Computed values

compound  symmetry  method  remark  result
Nb3VAs4Te4  #5  r2SCAN  -  volume of the unit cell (Z = 2) 510.3 Å³
Sc2TaNbO8  #5  r2SCAN  -  volume of the unit cell 263.6 Å³; number of formula units Z 2
cubic perovskite BaFeO3  -  PBEsol  -  volume of the unit cell 58.68 Å³; number of atoms in the cell 5
Ba2AuN  R3m  r2SCAN  -  volume of the unit cell (hexagonal axes) 336.9 Å³; number of atoms in the cell 12; volume per atom 28.07 Å³
SiHS  #148  r2SCAN  -  volume of the unit cell (hexagonal axes, 54 atoms) 1090 Å³
ordered WSe0.5Te1.5  #156  rev-vdW-DF2  -  volume of the unit cell 144.9 Å³; number of atoms in the cell 6
NaYSi2O6  #14  r2SCAN  -  volume of the unit cell 531.6 Å³; number of formula units Z 4; volume per atom 13.29 Å³
Ba3NiSb2O9  #186  PBE0  -  volume of the unit cell (Z = 2) 415.8 Å³; volume per atom 13.86 Å³
NbAs2  C2/m  PET-OMat-S (machine-learned potential)  -  volume of the unit cell (Z = 4) 223.1 Å³; volume per atom 18.59 Å³
K2NaP  #216  HSE06  -  volume of the unit cell 434.3 Å³; number of formula units Z 4; volume per atom 27.14 Å³
TiAl3-type VPd3  -  r2SCAN  doubtful  volume of the unit cell (8 atoms) 115.7 Å³
Zr2S  #164  vdW-DF-cx  -  volume of the unit cell 59.56 Å³; number of atoms in the cell 3